Formula  Space group  Functional  Reflectance (450 nm) [%]  Reflectance (550 nm) [%]  Reflectance (633 nm) [%]  Reflectance (650 nm) [%]
Remeika phase Sn13Rh4Sm3  -  DFT-r2SCAN  62  59  58  59
BaMg2Au  Cmcm  DFT-r2SCAN  68  54  54  55
TaVMo2  Pmma  DFT-r2SCAN  55  57  57  57
PtRhSr2Ba6  Fm-3m, #225  DFT-r2SCAN  48  49  52  51
LaPdZn2In  Imm2  DFT-r2SCAN  48  57  54  55
YScNi2  Fm-3m  DFT-r2SCAN  39  40  42  44
Hf4C2AsTe  P-6m2, #187  DFT-r2SCAN  33  46  51  51
Rh9Ta2Ti  P4/mmm, #123  DFT-r2SCAN  61  62  63  62
MoW2Nb3  Imma, #74  DFT-r2SCAN  55  53  57  59
Fe2CaSi2B  P4/mmm, #123  DFT-r2SCAN  41  40  41  41
SnZr2Sb2  P4/mbm, #127  DFT-r2SCAN  50  47  51  51
Sc2Ca2Ge2O  I4/mmm, #139  DFT-r2SCAN  44  37  39  40
Ru3Tm2Ge5  Ibam, #72  DFT-r2SCAN  45  45  43  43
NiRu3As4  Pm  DFT-r2SCAN  48  48  49  49
ScGa3Al2  Cmmm  DFT-r2SCAN  71  73  71  71
In2PdRu  P4/mmm, #123  DFT-r2SCAN  44  45  47  48
Zr5Ru4In  P4/mmm  DFT-r2SCAN  49  52  56  56
Co2Cu  P-3m1  DFT-r2SCAN  57  64  68  69
IrLaSb2  Cmmm, #65  r²SCAN+rVV10  45  46  49  49
PtNi3La2As4  P-4m2, #115  DFT-r2SCAN  44  44  46  47
Zn8AgPt4  Pmm2, #25  DFT-r2SCAN  54  61  65  66
AlIn3Zn4Ba2  P-4m2, #115  DFT-r2SCAN  57  55  55  54
Au6YCa2  C2/m, #12  DFT-r2SCAN  47  52  55  56
MgSc2  I4/mmm, #139  DFT-r2SCAN  56  60  57  56